Computed values

compound  space group  system  method  remark  result
Y4Ru3Au  P4/mmm  -  r2SCAN  -  resistivity times mean free path along worst axis 15.5 ×10⁻¹⁶ Ω m²
SrMgNiP2O8  P-1  -  HSE06  -  calculated least direct gap 5.41 eV
Ga2Mg3GeO8  Cm  point defect Va_O^0 (site 4 of 8), cell size N_atoms = 28  r2SCAN  -  mean outward shift of the defect site's first shell of neighbours -0.118 Å; largest shift of a host atom 0.616 Å
Ga4IrFeSc2  Amm2  -  r2SCAN  -  nearest neighbours (Fe–Ga) 2.50 Å; nearest neighbours (Ga–Ga) 2.52 Å; nearest neighbours (Ir–Ga) 2.55 Å; nearest neighbours (Sc–Ir) 2.81 Å; nearest neighbours (Sc–Ga) 2.85 Å
Ru2HfB2  I4/mmm  -  HISS+SOC  doubtful: this method may have relaxed the cell to another structure than the given one  density of states within about 0.2 eV of the Fermi level 0.277 states/eV per atom
InGaF6  P-31c  -  r2SCAN  -  electron Frohlich coupling 3.33; electron polaron binding 173 meV; electron polaron mass 1.0 m_e; hole Frohlich coupling 10.6; mean longitudinal polar phonon 50 meV
CuCoS2O8  P21/c  -  r²SCAN+U  -  quadrupole coupling size (Co) 94.0 MHz; highest NQR line (Co) 20.1 MHz; field gradient Vzz (S) -1.81 ×10²¹ V/m²; field gradient's asymmetry (S) 0.68; quadrupole coupling size (S) 3.03 MHz; highest NQR line (S) 1.63 MHz
weberite Sr2Sb2O7(110) slab  -  outermost layer half a layer of O, subsurface O and 2 O, from the bulk band edges  r2SCAN  -  surface ionization energy 6.7 eV
NiHgSrF6  P-31c  -  HSE06  -  calculated least direct gap 4.21 eV; calculated band gap with spin-orbit coupling 4.12 eV
Cu2La2O2SeS  P4mm  -  r2SCAN  -  refractive indices for light polarised (across c) 2.690; refractive indices for light polarised (along c) 2.489
KLiBeCl4  P21/m  -  r²SCAN shifted to the HSE06 gap  -  refractive index at long wavelengths 1.64; electronic permittivity 2.67; refractive index at 589 nm 1.65; birefringence at long wavelengths 0.009; birefringence at 589 nm 0.009; Abbe number 53
Sn4HfSe10  P-3m1  uniaxial [1-100] strain of -1.5%  HSE06+D3  -  mean transverse strain 0.406 %